Simulation summary

PET-MAD-S 1.6+D3(BJ) (machine-learned potential) predicts that a free-standing 2D crystal of TaOI2 [C2/m, no. 12] (number of layers: 2) has a cleavage energy of 0.30 J m-2.

r²SCAN+D3(BJ)-ATM predicts that a free-standing 2D crystal of Sc2O2ClBr [Pmm2, no. 25] (1L nanosheet) has a cleavage energy of 0.18 J m-2.

optB88-vdW predicts that a free-standing 2D crystal of AgSb2Te4 [R-3m, no. 166] (1L nanosheet) has a cleavage energy of 0.43 J m-2.

rVV10 gives a free-standing 2D crystal of ordered WSe0.5Te1.5 [Pmc2_1, no. 26] (number of layers: 2) a cleavage energy of 0.48 J m-2.

rev-vdW-DF2 gives a sheet of Cu2MoSe4 [P-42m] (1 layer) a cleavage energy of 0.29 J m-2.

r²SCAN+D3(BJ) predicts that a free-standing 2D crystal of BiSbSeTe2 [Cm, no. 8] (number of layers: 2) has a cleavage energy of 0.34 J m-2.

LDA predicts that a free-standing 2D crystal of titanium tin platinum sulfide TiSnPtS6 [R3, no. 146] (number of layers: 3) has a cleavage energy of 0.29 J m-2.

LDA predicts that a free-standing 2D crystal of 1T-TiS2 (number of layers: 3) has a cleavage energy of 0.42 J m-2.

rVV10 predicts that a free-standing 2D crystal of tantalum tungsten tin sulfide TaW2SnS8 [Cm, no. 8] (1L nanosheet) has a cleavage energy of 0.44 J m-2.

r²SCAN+D3(BJ) predicts that a free-standing 2D crystal of SbSeCl [C2/m, no. 12] (1L nanosheet) has a cleavage energy of 0.26 J m-2.

r²SCAN+D3(BJ) gives a free-standing 2D crystal of strontium iodide SrI2 [R-3m, no. 166] (number of layers: 2) a cleavage energy of 0.15 J m-2.

HSE06+D3 predicts that a sheet of orthorhombic SiAs2 [Pbam] (1 layer) has a cleavage energy of 0.24 J m-2.

r²SCAN+rVV10 gives a free-standing 2D crystal of GeO [Imm2, no. 44] (1L nanosheet) a cleavage energy of 0.11 J m-2.

rVV10 gives a free-standing 2D crystal of ordered ZrSe0.5Te1.5 [P-3m1, no. 164] (1L nanosheet) a cleavage energy of 0.42 J m-2.

r²SCAN+D3(BJ) gives a free-standing 2D crystal of tungsten vanadium sulfide WVS4 [Cm, no. 8] (1L nanosheet) a cleavage energy of 0.50 J m-2.

r²SCAN+D3(BJ) predicts that a free-standing 2D crystal of SnPtS2Se2 [C2/m, no. 12] (1L nanosheet) has a cleavage energy of 0.35 J m-2.